Calculated properties

MoCo3 in I4/mmm / GGA-PBEsol / density of states within about 0.2 eV of the Fermi level: 1.002 states/eV per atom / mean Fermi velocity: 2.540 10⁵ m/s / spin polarisation near the Fermi level: -11.76 % / largest spin moment on one atom: 0.954 μB